Computed values

intermetallic TiNi2Al5 in P2/m | LDA | unit cell volume (Z = 1): 108.9 Å³
barium cerium titanium oxide Ba2CeTiO6 in Fm-3m | r2SCAN | cell volume (Z = 4): 596.4 Å³
LiVO2Cl2 in P2_1 | r2SCAN | cell volume V (12 atoms): 195.8 Å³
LaCo2GeSb in P4/nmm | PET-OMat-S (machine-learned potential) | unit cell volume (10 atoms): 186.1 Å³ | volume per atom: 18.61 Å³
potassium gadolinium telluride KGdTe2 in R-3m | CAM-B3LYP | volume of the unit cell (hexagonal axes): 441.3 Å³ | number of atoms in the cell: 12
HfAu in P4/nmm | PBEsol | unit cell volume (Z = 2): 75.20 Å³
LaYO3 in P3m1 | PW91 | cell volume V (Z = 1): 76.44 Å³
titanium molybdenum sulfide Ti2Mo3S10 in Cm | r2SCAN+D3(BJ) | volume of the conventional unit cell (Z = 2): 542.7 Å³ | volume per atom: 18.09 Å³
PbO2 in I41/amd | PBEsol | unit-cell volume (Z = 4): 194.0 Å³
Zr5C4O in R-3m | r2SCAN | cell volume V (hexagonal axes): 388.5 Å³ | number of formula units Z: 3
Cs2CdGe3Se8 in P2_12_12_1 | rVV10 | volume of the unit cell (Z = 4): 1774 Å³
KAgTe in Pnma | r2SCAN+rVV10 | unit cell volume: 340.3 Å³ | number of atoms in the cell: 12
Se in C222_1 | PET-OMat-S+D3(BJ) (machine-learned potential) (remark: doubtful: it relaxed to a cell whose proportions differ from the given one's by over 8%) | unit-cell volume: 219.4 Å³ | number of atoms in the cell: 8 | volume per atom: 27.42 Å³
chromium oxide Cr4O7 in P-1 | r2SCAN+U | unit cell volume: 214.1 Å³ | number of formula units Z: 2
Ge2Bi2Te5 in Cm | PBE | unit cell volume (18 atoms): 608.5 Å³
BaZrPd2Sb2 in P-3m1 | PET-OMAD-S (machine-learned potential) | unit cell volume (6 atoms): 142.8 Å³
calcium magnesium platinum germanide Ca2MgPt4Ge3 in P-4m2 | PET-OMat-S (machine-learned potential) | unit cell volume (Z = 1): 192.7 Å³
NaBaHI in P4/nmm | r2SCAN+rVV10 | conventional cell volume (8 atoms): 269.1 Å³
LiBa4TaNb2O12 in I4/mmm | r2SCAN | unit cell volume: 555.8 Å³ | number of formula units Z: 2
B2PAs in Pmc2_1 | rSCAN | cell volume (Z = 2): 100.7 Å³
Zn2GeO4 in R-3 | r2SCAN | conventional cell volume (hexagonal axes): 1681 Å³ | number of formula units Z: 18 | volume per atom: 13.34 Å³
Be2SnSiP4 in I-4 | HSE06 | unit cell volume: 289.4 Å³ | number of formula units Z: 2
Ga4P3N in P-43m | optB88-vdW | volume of the unit cell: 148.0 Å³ | number of formula units Z: 1 | volume per atom: 18.50 Å³
intermetallic PtAl3InGa in I2_12_12_1 | PBEsol | unit cell volume (24 atoms): 452.3 Å³
cesium iron fluoride CsFeF3 in C2/c | r2SCAN+U | conventional cell volume (60 atoms): 980.4 Å³
BiSbTe4 in P-6m2 | PET-MAD-S 1.6 (machine-learned potential) | cell volume V: 196.6 Å³ | number of atoms in the cell: 6
In3BN4 in P-43m | rev-vdW-DF2 | unit cell volume (Z = 1): 102.9 Å³ | volume per atom: 12.87 Å³
manganese cobalt boride Mn22CoB6 in C2 | r2SCAN | cell volume: 644.4 Å³ | number of formula units Z: 2
Au | optB88-vdW | unit cell volume (4 atoms): 71.77 Å³ | volume per atom: 17.94 Å³
intermetallic Li7Ti2Ag6 in P-3m1 | r2SCAN | unit-cell volume: 253.8 Å³ | number of atoms in the cell: 15
SnGeSi14 in P-4m2 | PBE | unit cell volume: 343.1 Å³ | number of atoms in the cell: 16 | volume per atom: 21.44 Å³
α-Sr2VO4 in I4/mmm | revPBE | cell volume: 192.0 Å³ | number of atoms in the cell: 14 | volume per atom: 13.71 Å³